With r2SCAN+rVV10, we obtain for triclinic BaSbS2F in P-1 a layer electron affinity of 3.68 eV, a layer thickness between outermost nuclei of 10.15 Å, a layer spacing in the crystal of 13.37 Å and a shortest contact between layers of 3.57 Å.
With rev-vdW-DF2, we obtain for GaAlTeS in P3m1 (-1.6% biaxial strain in the (0001) plane) a volume of 25.9 Å³/atom.
With r2SCAN+rVV10, we obtain for trigonal Ca3TeS2 in P-3m1 (temperature: 300 K) a cubic forces at classical thermal displacements percent of harmonic of 18, a four phonon percent of heat carrying phonons scattering of 9 and a tunnelling percent of conductivity of 2.
Calculations on Sr-åkermanite (Sr2MgSi2O7) in P-421m with DFT-HSE06 yield a calculated least direct gap of 6.67 eV.
With r2SCAN+rVV10, we obtain for YbRe2O8 in P-3m1 a hole mass (in the ab plane) of 22 m_e.
With SevenNet-0 (machine-learned potential), we obtain for hexagonal Zn3Ni2IrLa3 in P-62m an energy of formation of -0.48 eV/atom.
With DFT-r2SCAN, we obtain for trigonal VHf3C2As2 in P3m1 an elastic constant (C11) of 264 GPa, an elastic constant (C12) of 85.6 GPa, an elastic constant (C13) of 126 GPa, an elastic constant (C33) of 336 GPa, an elastic constant (C44) of 158 GPa and an elastic constant (C14) of 7.4 GPa.
Calculations on hexagonal Al3LaSi2 in P6/mmm with DFT-r2SCAN yield an energy of formation of -0.26 eV/atom.
With DFT-r2SCAN, we obtain for monoclinic Y2MgF8 in C2/m (+3% [010] uniaxial strain, lateral dimensions fixed) a static permittivity of 9.0.
With r2SCAN+rVV10, we obtain for orthorhombic Bi2Ga2Sc5 in Cmce a volume of 22.7 Å³/atom.
Calculations on K substituting for Sr (11-fold site) in Sr3Sn4Sb in I4/mcm (1 in 12) with HISS yield a density of states within about 0.4 eV of the Fermi level of 0.423 states/eV per atom.
Calculations on cubic SnRuFeTi in F-43m with DFT-r2SCAN yield a vibrational free energy (50 K) of 37 meV/atom, a vibrational free energy (100 K) of 35 meV/atom, a vibrational free energy (200 K) of 21 meV/atom, a vibrational free energy (298 K) of -3 meV/atom, a vibrational free energy (600 K) of -119 meV/atom and a vibrational free energy (1000 K) of -332 meV/atom.